[r2SCAN] NbNiSn [F-43m]: interband ε2 (0.5 eV) = 15, interband ε2 (0.75 eV) = 12, interband ε2 (1 eV) = 6.6, interband ε2 (1.25 eV) = 4.8, interband ε2 (1.5 eV) = 4.0, interband ε2 (2 eV) = 17